Calculated properties

Compound	Symmetry	Functional	Remark	Result
ScAuPd	P4/mmm	r2SCAN meta-GGA	-	conventional cell volume 105.8 Å³; number of atoms in the cell 6; volume per atom 17.63 Å³
CuZn2Al	I-4m2	DFT (PBEsol)	-	volume of the unit cell (Z = 2) 108.7 Å³
Mg2SiO4	Fd-3m	rigid-ion Morse (force field)	-	cell volume (Z = 8) 542.0 Å³
InAu2Bi	Pmma	PET-OMat-S (machine-learned potential)	-	conventional cell volume (Z = 2) 200.8 Å³
Co3PtAl4	P4/mmm	r2SCAN meta-GGA	-	unit cell volume (8 atoms) 97.84 Å³
SnGeSi6	R3m	HSE06 hybrid DFT	-	cell volume (hexagonal axes) 528.2 Å³; number of formula units Z 3
Sn2Sc2Te5	P-3m1	rev-vdW-DF2	-	unit cell volume (9 atoms) 279.7 Å³
Sm2YCdZn4	R-3m	DFT-LDA	-	unit cell volume (hexagonal axes, 24 atoms) 490.1 Å³
CrFe3V4O16	C2	PBE+U	-	cell volume V 605.3 Å³; number of formula units Z 2
In2CoSn	P63/mmc	r2SCAN meta-GGA	doubtful	unit cell volume 165.6 Å³; number of atoms in the cell 8; volume per atom 20.70 Å³
Ag2H	P-3m1	DFT (PBEsol)	-	cell volume 36.35 Å³; number of formula units Z 1
YSi2	Cmcm	BEEF-vdW	-	conventional cell volume (12 atoms) 239.9 Å³
trirutile Bi2MgO6	-	r2SCAN meta-GGA	-	conventional cell volume 229.0 Å³; number of formula units Z 2; volume per atom 12.72 Å³
CuFeGaRhO5	P3m1	r2SCAN+U+rVV10	-	conventional cell volume (Z = 1) 99.09 Å³
RuSb2O6	P42/mnm	r2SCAN meta-GGA	-	volume of the conventional unit cell 209.7 Å³; number of formula units Z 2
SnSi6	R3m	GFN1-xTB (tight binding)	-	unit cell volume (hexagonal axes, 42 atoms) 977.8 Å³